Calculated properties

Within N12, BeS (P42/mnm) is found to have a cell volume (Z = 4) of 115.1 Å³.
Within DFT-PBEsol, Sc4CuAu3Ga4 (Pm, #6) is found to have a cell volume (12 atoms) of 209.0 Å³.